Computed values

According to r²SCAN+rVV10, Ba4CaSiOTe2 [I4/mcm] has an atomic volume of 35 A^3/atom.
At the DFT (r2SCAN) level, Eu2GeRuO8 [P1] shows an atomic volume of 13 A^3/atom.
At the WC level, Pt2Cu2Al [R-3m] (remark: doubtful: it includes the strain energy of another functional's geometry) shows a ΔEf of -0.1 eV per atom.
At the r²SCAN+rVV10 level, the (10-11) surface of NiAuBi2 [P-3m1] (no spin) shows a specific surface energy of 0.9 J m-2.
When Ag3Sn (Pmmn) is measured, the Young's modulus is 78.9 GPa (nanoindentation) and the density is 9.83 g/cm³ (aged filings). At the DFT (r2SCAN) level, Ag3Sn [I4/mmm] shows a modulus of elasticity in shear of 22.3 GPa, a Young's modulus E of 61.6 GPa, a lateral contraction ratio ν of 0.38, a mass per unit volume of 9.73 g/cm3, a K of 87.3 GPa and a universal anisotropy factor AU of 0.97.
At the PET-MAD-S 1.6 (machine-learned potential) level, KCuF6 [R-3] shows a frequency of the lowest Γ-point optical mode (negative values denote imaginary frequencies) of 48.46 cm⁻¹.
At the DFT (r2SCAN) level, Ra2SrTeO6 [Fm-3m] shows a highest nuclear quadrupole resonance frequency of oxygen of 1.77 MHz.
According to r²SCAN+D3(BJ)-ATM, Cd substituting for Hg (site 2 of 2) in MgHg2Zn3Te6 [P3m1] (1 in 8) has an energy of substitution of -0.7 eV.
According to r²SCAN+rVV10, Fm-3m CaTe(100) on F-43m BAs(110) has a separation work of 0.313 J m-2, a closest atomic contact across the interface of 2.41 Å and a potential step due to the interface dipole of -0.778 eV.
At the hybrid DFT (HSE06) level, Sc5CSe4 [I4/m] shows a maximum absolute local magnetic moment on Sc (atomic-sphere integration) of 0.11 μ_B.
At the DFT (r2SCAN) level, La8CoIn3 [P63mc] shows a Bader volume averaged over La sites of 28.1 Å^3, a Bader volume averaged over Co sites of 27.4 Å^3 and a Bader volume averaged over In sites of 41.1 Å^3.
At the DFT (r2SCAN) level, Cu3Au-type Pt3Cd shows a Bader volume averaged over Pt sites of 17.1 Å^3 and a Bader volume averaged over Cd sites of 12.9 Å^3.